Computed values

Formula & Space group & Case & Method & Remark & Result & measured \\
\hline
P-3m1 Sb2Te(0001) on Fd-3m La2Zr2O7(110) & - & - & r²SCAN+rVV10 & - & smallest cross-interface atomic separation 3.17 angstrom; interface dipole potential step ΔV 0.159 eV & - \\
Rh2O3 & R-3c & at 300 K & r²SCAN & - & κ_L along a in a single 100 nm grain 27 W m⁻¹ K⁻¹; lattice thermal conductivity along the b axis within a single 100 nm grain 27 W m⁻¹ K⁻¹; single-grain lattice thermal conductivity κ_l (c axis, 100 nm grain) 25 W m⁻¹ K⁻¹ & - \\
Ga2Te5 & I4/m, No. 87 & Te 3d5/2 XPS peak & HSE06 & - & binding energy relative to the valence band maximum 569.11 eV & - \\
KZn2(BO3)Cl2 & R32, No. 155 & - & r²SCAN & - & maximum Pockels coefficient r_max 0.54 pm/V; maximum n³r 2.03 pm/V; maximum n³r/ε with ε along the applied field 0.44 pm/V & - \\
FeAsP & P2/m, No. 10 & - & r²SCAN & - & mean Bader charge on iron atoms 0.34 e; mean Bader charge on arsenic atoms -0.09 e; mean Bader charge on phosphorus atoms -0.25 e & - \\
Sn2GeSi & P-4m2, No. 115 & biaxial ε_∥ = -0.5%, (001) plane & r²SCAN & - & computed minimum vertical band gap 0.302 eV & - \\
CrMo2Te6 & C2/m & - & r²SCAN+rVV10 & - & computed energy band gap of an isolated layer 0.00 eV & - \\
Sr2FeAuO6 & C2/m & - & r²SCAN+U & - & V/N 12.3 A^3/atom & - \\
AgSn4Se5 & I4/m, No. 87 & - & r²SCAN+rVV10 & - & Ag 4d PDOS at E_F (states/eV/Ag atom) 0.092; Sn 5s PDOS at E_F (states/eV/Sn atom) 0.18; Sn 5p PDOS at E_F (states/eV/Sn atom) 0.12; Se 4p PDOS at E_F (states/eV/Se atom) 0.29 & - \\
Ca2Os2O7 & C2 & - & r²SCAN & - & Weiss temperature -877 K & - \\
CdZnO2 & P2_1, No. 4 & - & r²SCAN & - & electron effective mass m* 0.13 m0 & - \\
Ca2MgIn8 & P4/mmm, No. 123 & - & r²SCAN & - & EFG V_zz (Ca) -0.45 ×10²¹ V/m²; quadrupole asymmetry parameter for calcium 0.00; magnitude of e²qQ/h at the Ca site 0.442 MHz; highest Ca NQR frequency 0.095 MHz; EFG V_zz (Mg) -0.21 ×10²¹ V/m²; quadrupole asymmetry parameter for magnesium 0.00 & - \\
SrIr3Si7 & R-3c, No. 167 & - & r²SCAN & - & average Bader volume of Sr 14.8 Å^3; average Bader volume of Ir 21.8 Å^3; average Bader volume of Si 13.0 Å^3 & - \\
Rb4TlCu3F12 & Im-3m, No. 229 & - & r²SCAN+U & - & mean Bader charge on rubidium atoms 0.90 e; mean Bader charge on thallium atoms 1.43 e; mean Bader charge on copper atoms 1.43 e; mean Bader charge on fluorine atoms -0.78 e & - \\
SrYO(BO3) & Pnma & - & HSE06 & - & electronic contribution to the dielectric constant 3.01; refractive index n 1.74; double refraction 0.045; reflectance in the transparent region below the gap 0.072; electronic part of the polarisability (α_el) 9.18 Å³ per formula unit & - \\
Cu2Al2TeSe3 & C2, No. 5 & for T = 300 K & r²SCAN & - & phonon frequency below which 50% of the heat is carried 29 cm^-1; phonon frequency below which 90% of the heat is carried 66 cm^-1 & - \\
Cu2O(SeO3)2 & Pba2, No. 32 & - & HSE06 & - & computed band-gap energy 1.63 eV & - \\
Ta3MnRu2 & Cmmm, No. 65 & - & r²SCAN & - & abs(m_spin) on Mn (SOC) 1.34 Bohr magnetons; total m_s (with SOC) 0.85 μB per formula unit & - \\
Y2GaSbO7 & Imma, No. 74 & - & HSE06 & - & electronic contribution to the dielectric constant 3.86; refractive index n 1.96; double refraction 0.028; reflectance in the transparent region below the gap 0.106; electronic part of the polarisability (α_el) 15.4 Å³ per formula unit & - \\
B2 NiMn & Pm-3m, No. 221 & under uniaxial strain of -1.6% in the [110] direction & HSEsol & - & lowest optical phonon frequency at Γ (imaginary shown as negative) 260.1 cm^-1 & - \\
1T-HfS2 & P-3m1 & self-trapped electron & r²SCAN+rVV10 & no self-trapped carrier was found & self-trapping energy 0.00 eV & - \\
NiRhCu2 & P4mm, No. 99 & - & r²SCAN & - & interband imaginary permittivity ε″ at 0.5 eV 85; interband imaginary permittivity ε″ at 0.75 eV 83; interband imaginary permittivity ε″ at 1 eV 60; interband imaginary permittivity ε″ at 1.25 eV 48; interband imaginary permittivity ε″ at 1.5 eV 36; interband imaginary permittivity ε″ at 2 eV 22 & - \\
ScSe2 & C2/m, No. 12 & for T = 300 K & r²SCAN & - & κ_L along a in a single 100 nm grain 1.5 W m⁻¹ K⁻¹; lattice thermal conductivity along the b axis within a single 100 nm grain 5.4 W m⁻¹ K⁻¹; single-grain lattice thermal conductivity κ_l (c axis, 100 nm grain) 4.9 W m⁻¹ K⁻¹ & - \\
Ca2NiIrSn4 & Amm2 & - & r²SCAN & - & reflectivity for light of wavelength 450 nm 48 %; reflectivity for light of wavelength 550 nm 46 %; reflectivity for light of wavelength 633 nm 49 %; reflectivity for light of wavelength 650 nm 50 % & - \\
Ga2Te3 & I4_1md, No. 109 & - & r²SCAN+rVV10 & - & m_e* in the ab plane 0.38 m0; effective mass of electrons along the crystallographic c axis 0.42 m0 & Ga2Te3 (α, cubic, F-43m): electron mass 0.39 m_e \\
Na3LiU3Se8 & R-3m & - & r²SCAN+rVV10 & - & electron density-of-states effective mass 8.9 m0; conduction band effective density of states N_c at room temperature 6.6e+20 per cm³; ΔE to next CB (same spin) 0.00 eV; effective mass of holes 4.0 m0; density of states effective mass of holes 5.9 m0; valence-band effective DOS at room temperature 3.6e+20 per cm³ & - \\
Ca2Au4ZnAl3 & P-4m2 & - & r²SCAN & - & σ_abs/V for a small spherical nanoparticle in water at λ = 400–700 nm 22 μm²/μm³; σ_abs/V for a small spherical nanoparticle in water at λ = 700–1350 nm 3.8 μm²/μm³ & - \\
Sr2ZnP2 & Cmc2_1, No. 36 & C incorporated on the P sublattice, Wyckoff position 4a (0, 0.17, 0.72) & r²SCAN+rVV10 with HSE06 band edges & - & luminescence band width at room temperature for capture of an electron by the defect with charge 0 0.33 eV & - \\
In3Ga2PAs4 & Imm2 & - & GGA-PBEsol & - & G_VRH 32.37 GPa; Hill-averaged Young's modulus 82.78 GPa; Poisson's ratio (Voigt–Reuss–Hill average) 0.279; empirical Vickers hardness estimate 4.888 GPa; longitudinal wave velocity of the polycrystalline aggregate 4.444 km s⁻¹; S-wave velocity of the polycrystalline material 2.462 km s⁻¹ & - \\
MnFeNiGa & F-43m, No. 216 & - & GGA-PBEsol & - & electronic density of states near the Fermi level (within about 0.2 eV) 0.619 states/eV per atom; mean magnitude of the group velocity on the Fermi surface 1.628 10⁵ m/s; degree of spin polarisation around E_F 83.78 %; G_VRH 87.66 GPa; Hill-averaged Young's modulus 230.8 GPa; elastic stiffness constant C11 262.2 GPa & - \\
In2VAsSe6 & Pc & - & r²SCAN+rVV10 & - & D_calc 5.44 g/cm^3; energy relative to competing phases 58 meV/atom; crystal binding energy relative to isolated atoms 3.52 eV atom⁻¹ & - \\
Ca2PtAu & P4/mmm, No. 123 & - & HISS & - & lowest optical phonon frequency at Γ (imaginary shown as negative) 55.12 cm^-1 & - \\